First-principles data

[r2SCAN+rVV10] amorphous Al0.66Ca0.2Si0.14O1.12N0.23 (remark: a learned potential made the glass; this method failed its lab check; its conductivities tend to be low): Allen–Feldman (AF) thermal conductivity at room temperature = 1.17 W/m-K, thermal diffusivity (300 K) = 0.519 mm²/s
[r2SCAN+rVV10] amorphous HfO2–Al2O3–ZrO2–BaO (65.2 mol% HfO2, 8.7 mol% Al2O3, 17.4 mol% ZrO2, 8.7 mol% BaO) (remark: a learned potential made the glass; this method failed its lab check; its conductivities tend to be low): Allen–Feldman (AF) thermal conductivity at room temperature = 0.773 W/m-K, thermal diffusivity (300 K) = 0.322 mm²/s
[r2SCAN+rVV10] amorphous HfO2–Sc2O3 (71.8 mol% HfO2, 28.2 mol% Sc2O3) (remark: a learned potential made the glass; this method failed its lab check; its conductivities tend to be low): Allen–Feldman (AF) thermal conductivity at room temperature = 0.914 W/m-K, thermal diffusivity (300 K) = 0.354 mm²/s
[r2SCAN+rVV10] amorphous SiO2-TiO2 (molar ratio 75:25) (remark: a learned potential made the glass; this method failed its lab check; its conductivities tend to be low): Allen–Feldman (AF) thermal conductivity at room temperature = 0.887 W/m-K, thermal diffusivity (300 K) = 0.510 mm²/s
[r2SCAN+rVV10] amorphous Ge44Te22Se11S23 (at.%) (remark: a learned potential made the glass; this method failed its lab check; its conductivities tend to be low): Allen–Feldman (AF) thermal conductivity at room temperature = 0.175 W/m-K, thermal diffusivity (300 K) = 0.125 mm²/s
[r2SCAN+rVV10] amorphous Si0.72Ba0.19Mg0.09O0.54N0.78 (remark: a learned potential made the glass; this method failed its lab check; its conductivities tend to be low): Allen–Feldman (AF) thermal conductivity at room temperature = 0.772 W/m-K, thermal diffusivity (300 K) = 0.418 mm²/s
[r2SCAN+rVV10] amorphous Ge43Se40S17 (remark: a learned potential made the glass; this method failed its lab check; its conductivities tend to be low): Allen–Feldman (AF) thermal conductivity at room temperature = 0.195 W/m-K, thermal diffusivity (300 K) = 0.135 mm²/s
[r2SCAN+rVV10] amorphous TiO2–BaO (59 mol% TiO2, 41 mol% BaO) (remark: a learned potential made the glass; this method failed its lab check; its conductivities tend to be low): Allen–Feldman (AF) thermal conductivity at room temperature = 0.603 W/m-K, thermal diffusivity (300 K) = 0.290 mm²/s
[r2SCAN+rVV10] amorphous Ta2O5–PbO–Al2O3 (44.3 mol% Ta2O5, 47.3 mol% PbO, 8.4 mol% Al2O3) (remark: a learned potential made the glass; this method failed its lab check; its conductivities tend to be low): Allen–Feldman (AF) thermal conductivity at room temperature = 0.524 W/m-K, thermal diffusivity (300 K) = 0.253 mm²/s
[r2SCAN+rVV10] amorphous ZnO-In2O3-SnO2 (molar ratio 82:9.3:8.7) (remark: a learned potential made the glass; this method failed its lab check; its conductivities tend to be low): Allen–Feldman (AF) thermal conductivity at room temperature = 0.793 W/m-K, thermal diffusivity (300 K) = 0.295 mm²/s
[r2SCAN+rVV10] amorphous Ge29As38Se33 (at.%) (remark: a learned potential made the glass; this method failed its lab check; its conductivities tend to be low): Allen–Feldman (AF) thermal conductivity at room temperature = 0.190 W/m-K, thermal diffusivity (300 K) = 0.128 mm²/s
[r2SCAN+rVV10] amorphous SiO2–CaO (80 mol% SiO2, 20 mol% CaO) (remark: a learned potential made the glass; this method failed its lab check; its conductivities tend to be low): Allen–Feldman (AF) thermal conductivity at room temperature = 0.840 W/m-K, thermal diffusivity (300 K) = 0.472 mm²/s